DFT results

| formula | space group | system | functional | remark | result | expt. |
|---|---|---|---|---|---|---|
| rhombohedral O16 Sr2 Zr7 | #148 | interstitial zinc atom | r²SCAN, against HSE06's band edges | - | E$_{C}$ − E$_{D}$ 1.34 eV; deepest defect energy level (above the VBM or below the CBM, whichever is closer) 1.34 eV | - |
| Sr2PtZn | P21/m | (100) surface, 5.8 Å film | hybrid DFT (HSE06) | - | work function φ 3.0 eV | - |
| Nb3Ru4In | R-3m | - | DFT (PBEsol) | - | bulk elastic modulus 234 GPa | - |
| tetragonal Ba1 P1 Ru2 Si1 | #107 | -1% uniaxial strain along [001] | OFR2 | - | average volume per atom 20 Å^3/atom | - |
| orthorhombic magnesium selenate (MgSeO$_{4}$) | #62 | lithium incorporated on the magnesium sublattice | r²SCAN with HSE06 band edges | - | unpaired electron count at charge +1 0.00; unpaired electron count at charge 0 1; unpaired electron count at charge -1 0.00 | - |
| SnGe2SiS8 | P-4 | - | DFT (PBEsol) | - | min. optical phonon freq. at Γ (imag. as negative) 58.00 cm^-1; mean electronic dielectric constant ε$_{∞}$ 5.987; n$_{∞}$ (orientational average) 2.447; optical birefringence (extraordinary minus ordinary) 0.080 | - |
| rhombohedral K8 O6 Pa1 | #148 | - | r²SCAN+rVV10 | - | plasma frequency ω$_{p}$ 1.46 eV; rms Fermi velocity ⟨v_F²⟩^(1/2) 4.33 ×10⁵ m/s; ρλ 99.5 ×10⁻¹⁶ Ω m²; smallest principal plasma frequency 0.07 eV; highest plasma frequency ω$_{p}$ in any direction 1.79 eV; resistivity × MFP along the best axis 66.4 ×10⁻¹⁶ Ω m² | - |
| GeSbSe3 | R-3 | - | PET-OMat-S+D3(BJ) (machine-learned potential) | - | min. optical phonon freq. at Γ (imag. as negative) 36.16 cm^-1 | - |
| hexagonal Ag1 Ni2 Sn1 | #194 | on the lattice of Ni2InSn | HSEsol | - | density of states within about 0.2 eV of the Fermi energy 0.457 states/eV per atom | - |
| GaAl3N4 | R3m | - | DFT (PBEsol) | - | min. optical phonon freq. at Γ (imag. as negative) 124.8 cm^-1; mean phonon thermal conductivity κ$_{ph}$ at a temperature of 300 K 123.5 W/m·K; κ$_{L}$ (⊥ c, 300 K) 156.6 W/m·K; directionally averaged lattice thermal conductivity at 300 K without isotope scattering 128.8 W/m·K | - |
| L21 ScAg$_{2}$In | - | - | DFT (r2SCAN) | metallic, and in good metals electrons carry most of the heat | κ$_{el}$ at 300 K from the Wiedemann–Franz relation 36 W/m·K; ratio of bulk to shear moduli (K/G) 3.38; longitudinal speed of sound 4.05 km/s; transverse elastic wave velocity v$_{t}$ 1.86 km/s; average speed of sound 2.10 km/s; Debye temperature θ$_{D}$ 234 K; κ$_{L}$,min 0.60 W/m·K | - |
| NiRhPtSn | F-43m | - | DFT (r2SCAN) | - | real part of the relative permittivity at 633 nm 6.5; absorptive part ε$_{2}$ of the complex permittivity for 633 nm light 17 | - |
| AgGa6Al3 | Cmc21 | - | DFT (r2SCAN) | - | average QTAIM atomic volume of Ag 22.7 Å³; average QTAIM atomic volume of Ga 21.0 Å³; average QTAIM atomic volume of Al 13.2 Å³ | - |
| triclinic Au3 Ba4 | #2 | - | DFT (PBEsol) | doubtful: it relaxed to a cell whose proportions differ from the given one's by over 8% | density of states within about 0.2 eV of the Fermi energy 0.628 states/eV per atom; arithmetic mean of the Voigt and Reuss shear moduli 8.57 GPa; E$_{VRH}$ 22.69 GPa; Poisson's ratio from the Hill-averaged bulk and shear moduli 0.324; longitudinal sound velocity v$_{l}$ (polycrystalline) 2.200 km/s; isotropic aggregate V$_{S}$ 1.123 km/s | - |
| Sr3YTi2O9 | P-3m1 | - | hybrid DFT (HSE06) | - | largest magnitude of the magnetisation integrated over one O-centred atomic sphere 0.21 μB | - |
| triclinic Ag2 Cl8 Na1 Sb1 | #2 | - | r²SCAN+rVV10 | - | m*$_{DOS}$ (electrons) 2.7 m0; effective density of states at the conduction band edge at 300 K 1.1e+20 per cm³; ΔE to next CB 3.50 eV; hole effective mass 7.9 m0; m*$_{DOS}$,h 11 m0; effective density of states in the valence band at 300 K 8.8e+20 per cm³ | - |
| D019 MoRh$_{3}$ | - | - | DFT (r2SCAN) | - | T$_{c}$ (μ* = 0.10) 2.0 K; T$_{c}$ (μ* = 0.16) 0.48 K | - |
| rhombohedral Au1 C1 Hf1 Zr1 | #160 | - | DFT (r2SCAN) | - | mean Bader charge on hafnium atoms 1.83 e; mean Bader charge on zirconium atoms 1.61 e; mean Bader charge on gold atoms -1.25 e; mean Bader charge on carbon atoms -2.20 e | - |
| C34H26Co2N8O10 | P-1 | - | r²SCAN+rVV10 | - | elastic constant C$_{45}$ -2.6 GPa; elastic constant C$_{46}$ -7.1 GPa; elastic constant C$_{56}$ 3.5 GPa | - |
| monoclinic Ca1 Se6 Sr5 | #12 | holes | r²SCAN + SOC | - | Seebeck coefficient α for a doping density of 1e+18/cm³ at 600 K 598 uV/K; Seebeck coefficient α for a doping density of 1e+19/cm³ at 600 K 400 uV/K; Seebeck coefficient α for a doping density of 1e+20/cm³ at 600 K 212 uV/K; Seebeck coefficient α for a doping density of 1e+21/cm³ at 600 K 79 uV/K | - |
| rhombohedral Ag1 C4 Mn3 O12 | #155 | - | hybrid DFT (HSE06) | - | calculated spin-resolved band gap (one channel) 5.29 eV | - |
| monoclinic Fe1 Li4 O6 Sb1 | #5 | - | hybrid DFT (HSE06) | - | calculated band gap 3.8 eV | - |
| tetragonal Pd1 Rh2 Zr1 | #123 | - | DFT (r2SCAN) | - | ε$_{2}$^inter(3 eV) 30; ε$_{2}$^inter(5 eV) 9.2 | - |
| monoclinic Na2 O12 Te4 W1 | #15 | - | DFT (r2SCAN) | - | m$_{e}$* along b 2.1 m0; electron mass 11° off the ab-plane normal 2.6 m0; electron effective mass m$_{e}$* at 11° from a 6.3 m0 | - |
| 1L GaS/TiN(110) | - | - | r²SCAN+rVV10 | the sheet didn't stay whole | unrelaxed work of adhesion 1.76 J m-2; interfacial spacing 2.36 angstrom; work function Φ of the contact 3.10 eV; change in E$_{vac}$ after adding the 2D layer 1.46 eV | - |
| rhombohedral Ce3 Cs4 Pu1 Se8 | #166 | - | r²SCAN+rVV10 | - | μ_Pu 4.84 μB | - |
| Ag3SbSe2S2 | C2 | - | r²SCAN+rVV10 and r²SCAN | - | maximum longitudinal piezoelectric stress coefficient 0.42 C/m²; highest longitudinal piezoelectric charge constant d 13.7 pC/N; maximum shear piezoelectric response d$_{shear}$ 19.8 pC/N; abs(d$_{h}$) 6.1 pC/N; highest longitudinal piezoelectric coefficient g 112 mV m/N; maximum piezoelectric coupling k² for the thickness mode 2.6 % | - |
| Ac2ScCrO6 | P21/c | - | r²SCAN+U | - | energy separation to the next valence band of the same spin 0.04 eV | - |
| orthorhombic Cl1 Cs1 N1 O4 Tc1 | #19 | - | r²SCAN shifted to the HSE06 gap | - | zero-frequency electronic refractive index 1.83; ε$_{∞}$ 3.36; n at 589 nm 1.88; optical birefringence (λ → ∞) 0.021; 589 nm birefringence 0.026; Abbe number 26 | - |
| InGaSb2 | P-4m2 | +5.4% shear strain between [110] and [001] | hybrid DFT (HSE06) | - | calculated band gap 0.2 eV | unstrained Ga0.5In0.5Sb (alloy, F-43m): band gap = 0.43 eV |
| triclinic C$_{5}$H$_{5}$N$_{2}$NaO$_{4}$ | #2 | - | r²SCAN + SOC | - | intrinsic carrier concentration n$_{i}$ at T = 900 K 4.9e+15 per cm³ | - |
| D022 TaNi$_{3}$ | - | - | DFT (r2SCAN) | - | Fermi-level DOS including spin-orbit effects 0.37 per eV per atom; atomization energy per atom with SOC 5.65 eV per atom | - |